Calculated properties

r²SCAN gives InAu2Ba8 in C2/m a hydrostatic bulk modulus of 15.4 GPa.
r²SCAN predicts that SnCaNaSbO6 in R-3 has a net moment of 0.00 μB per atom.
r2SCAN+rVV10 gives CuAsTe3 in Cmc21 (temperature: 300 K) a lattice thermal conductivity (a) of 1.4 W/(m K), a lattice thermal conductivity (b) of 0.55 W/(m K) and a lattice thermal conductivity (c) of 0.62 W/(m K).
r2SCAN+U+rVV10 gives CoFrCl3 in P63/mmc an energy above hull of 0.0 meV/atom, a density of 4.72 g/cm³ and a formation energy with spin-orbit coupling of -1.589 eV/atom.
PBEsol+DMFT gives Mo3NbS7Se in Cm a largest lasting moment of a d shell in the paramagnet of 0.130 μB, a largest instantaneous moment of a d shell of 1.741 μB and a mass enhancement of the quasiparticles of 1.085.
r²SCAN gives ordered Hf0.5Zr0.5Ir in Cmcm a shear modulus of 74.9 GPa, a Young's modulus of 201 GPa, a Poisson ratio of 0.34, a density of 15 g/cm³, a hydrostatic bulk modulus of 207 GPa and a universal anisotropy index of 0.58.
r²SCAN predicts that Ca3YbN2I2 in P3m1 has an electron density of states mass of 1.8 m_e, an effective density of conduction states at 300 K of 6.3e+19 per cm³, a distance to the next conduction band of 0.25 eV and a distance to the next valence band of 0.00 eV.
r²SCAN predicts that In3Sc2Sr in P4/mmm has a nearest neighbours (Sc–In) of 3.08 Å and a nearest neighbours (Sr–In) of 3.48 Å.
r²SCAN predicts that GaLuB2O6 in R-3 (+3% biaxial (0001) strain at constant perpendicular cell length) has a calculated band gap of 5.03 eV.
r²SCAN gives Ir5Ni in Cmmm a mean Bader charge (Ni) of 0.38 e and a mean Bader charge (Ir) of -0.08 e.
r2SCAN+rVV10 with dielectric-dependent hybrid r2SCAN band edges predicts that tetragonal AgGaSe2(110)/tetragonal AgAlSe2(110), fit 2 (remark: not checked against measurements) has a valence offset (film less substrate) of 0.43 eV and a conduction offset (film less substrate) of -0.75 eV.
r²SCAN gives TiSc5 in Cmmm a shear modulus of 26.9 GPa, a Young's modulus of 70.2 GPa, a Poisson ratio of 0.31, a density of 3.16 g/cm³, a hydrostatic bulk modulus of 60.4 GPa and a universal anisotropy index of 3.8.
r2SCAN with HSE06 band edges predicts that Mg on Ca's site in CaF2 in Fm-3m (in the growth that favours it most) (remark: further charges may be stable) has a formation energy with Fermi level in mid gap of 0.86 eV.
r²SCAN gives Al2GaAs3 in Cc an electron density of states mass of 0.79 m_e, an effective density of conduction states at 300 K of 1.8e+19 per cm³, a distance to the next conduction band of 0.24 eV, a hole mass of 0.48 m_e, a hole density of states mass of 1.5 m_e and an effective density of valence states at 300 K of 4.6e+19 per cm³.
r²SCAN predicts that RuTi2Zr in P4/mmm has a quadrupole coupling size (Ti) of 5.39 MHz, a highest NQR line (Ti) of 1.16 MHz, a field gradient Vzz (Ru) of -0.20 ×10²¹ V/m², a field gradient's asymmetry (Ru) of 0.00, a quadrupole coupling size (Ru) of 2.19 MHz and a highest NQR line (Ru) of 0.656 MHz.
r2SCAN with HSE06 band edges predicts that ScSi on Ge(111) has an electron barrier of 0.37 eV and a hole barrier of 0.28 eV.
r²SCAN predicts that Sc4CS in Imma has a resistivity times mean free path along worst axis of 30.3 ×10⁻¹⁶ Ω m².
r²SCAN gives Pt2Ca2Sb in C2/c a resistivity times mean free path along worst axis of 59.6 ×10⁻¹⁶ Ω m².
r2SCAN+SOC predicts that a lead-for-gallium substitution in ordered Mg7In0.5Ga0.5 in P4/mmm (sublattice concentration 1/4) (remark: doubtful) has a density of states within about 0.4 eV of the Fermi level of 0.350 states/eV per atom.
HSE06 gives NpBa3KS6 in R-3c a calculated least direct gap of 1.91 eV.
r²SCAN gives NiLu in Pnma a root-mean-square Fermi velocity of 4.55 10⁵ m/s, a plasma frequency along a of 4.36 eV, a plasma frequency along b of 4.65 eV and a plasma frequency along c of 3.05 eV.
N12 predicts that ordered Sn0.375Ge0.625 in Cm (ε_biax = +2% in the (001) plane) has a density of states within about 0.2 eV of the Fermi level of 0.067 states/eV per atom.
r²SCAN predicts that RuB in P-6m2 has a rms displacement along one axis at 298 K (Ru) of 0.044 Å and a rms displacement along one axis at 298 K (B) of 0.066 Å.
r²SCAN gives SiAsS in Pnma a volume of 23.1 Å³ per atom.